First-principles data

Calculations on SnRuSr2O6 (space group I4/m, #87) with SevenNet-0 (machine-learned potential) yield a volume of the unit cell of 265.5 Å³ and a number of formula units Z of 2.
With r2SCAN+rVV10, we obtain for RhTeBr (space group C2/m, #12) a unit cell volume of 300.7 Å³ and a number of atoms in the cell of 12.
With DFT-HSE06, we obtain for GaInN2 (space group I-42d, #122) a cell volume of 212.2 Å³, a number of formula units Z of 4 and a volume per atom of 13.26 Å³.
With DFT (LDA), we obtain for alpha-molybdenum disilicide a unit cell volume of 78.37 Å³ and a number of formula units Z of 2.
Calculations on AlN (aluminum nitride) (space group P-6m2, #187) with DFT (LDA) (remark: doubtful: it relaxed to a cell whose proportions differ from the given one's by over 8%) yield a volume of the conventional unit cell of 44.80 Å³, a number of formula units Z of 2 and a volume per atom of 11.20 Å³.
Calculations on In2Zr2N (space group R-3m, #166) with r2SCAN+SOC yield a unit cell volume (hexagonal axes) of 289.5 Å³ and a number of formula units Z of 3.
With DFT-PBEsol, we obtain for Pd3Ir (space group Pm-3m, #221) a volume of the conventional unit cell of 57.42 Å³ and a number of atoms in the cell of 4.
Calculations on Al3Ga2InSb6 (space group R3, #146) with MS1 yield a volume of the conventional unit cell (hexagonal axes, Z = 3) of 1091 Å³.